Computed values

Within r2SCAN meta-GGA, NiCu3 in Imm2, No. 44 is found to have a CIELAB lightness L* of 84, an a* coordinate in CIELAB color space of 0.00, a color parameter b* of 4 and a CIELAB chroma C* of 4. V5Mo4Re in P4/mmm, No. 123 was studied in r2SCAN meta-GGA, where its CIELAB lightness L* equals 81, its a* coordinate in CIELAB color space equals -1, its color parameter b* equals 3 and its CIELAB chroma C* equals 3. Dy5Ge3C in P63/mcm, No. 193 was studied in r2SCAN meta-GGA, where its CIELAB lightness L* equals 72, its a* coordinate in CIELAB color space equals -6, its color parameter b* equals 1 and its CIELAB chroma C* equals 6. Zn2Ga2Al3 in P-1, No. 2 was studied in r2SCAN meta-GGA, where its CIELAB lightness L* equals 93, its a* coordinate in CIELAB color space equals 0.00, its color parameter b* equals -1 and its CIELAB chroma C* equals 1. Within r2SCAN meta-GGA, PdCu8 in I4/mmm, No. 139 is found to have a CIELAB lightness L* of 84, an a* coordinate in CIELAB color space of 2, a color parameter b* of 7 and a CIELAB chroma C* of 7. Within r2SCAN meta-GGA, Y5Ir2Ge in I4/mcm, No. 140 is found to have a CIELAB lightness L* of 77, an a* coordinate in CIELAB color space of 0.00, a color parameter b* of 2 and a CIELAB chroma C* of 2. Tl3YSn2Se6 in C2/m, No. 12 was studied in r2SCAN+rVV10, where its CIELAB lightness L* equals 65, its a* coordinate in CIELAB color space equals 2, its color parameter b* equals -3 and its CIELAB chroma C* equals 3. IrPtGa2 in P4/mmm, No. 123 was studied in r2SCAN meta-GGA, where its CIELAB lightness L* equals 77, its a* coordinate in CIELAB color space equals 1, its color parameter b* equals 7 and its CIELAB chroma C* equals 7.